[revTPSS] ordered YGa1.5Al0.5N3 in Cm, No. 8: unit cell volume (24 atoms) = 311.6 Å³
[r²SCAN] CaGa2Al in Pnma, No. 62: cell volume V (Z = 4) = 337.3 Å³